Q: What does strained cells' levels (r2SCAN, without spin-orbit coupling) give for chalcopyrite CuAlSe2 (No. 122)?
A: The holes' deformation potential is 0.9 eV.

Q: What does strained cells' levels (r2SCAN, without spin-orbit coupling) give for stannite CuZn2GaSe4 (No. 121)?
A: The holes' deformation potential is 1.5 eV.

Task: estimate the strained cells' levels (r2SCAN, without spin-orbit coupling) result for tetragonal Ag2MgGeSe4 (No. 82).
Answer: holes' deformation potential 1.7 eV

Q: What does strained cells' levels (r2SCAN, without spin-orbit coupling) give for Ag2AuGe2Si3P6 (I-42m) (temperature: 900, bands: hse06, carriers: holes, doping: 19)?
A: The holes' deformation potential is 2.6 eV.

Task: estimate the strained cells' levels (r2SCAN, without spin-orbit coupling) result for tetragonal KGe (No. 142).
Answer: holes' deformation potential 0.9 eV

Task: estimate the strained cells' levels (r2SCAN, without spin-orbit coupling) result for rhombohedral CdAlBiTe (No. 160).
Answer: holes' deformation potential 2.7 eV